When V2Co3Si in P63/mmc is calculated with r²SCAN, the total magnetic moment is 0.00 μB/formula unit. When CeTeF in P63/mmc is calculated with PBEsol+SOC (remark: another spin order may be lower), the net moment per formula unit is 0.92 μB. When Ce2O3 in P-3m1 is calculated with r²SCAN (remark: other calculations of this phase find no net moment), the net moment is 2.0 μB/formula unit. We ran r²SCAN on SrCu2RhN3 in No. 25 and found that its magnetic moment is 0.05 μB per formula unit.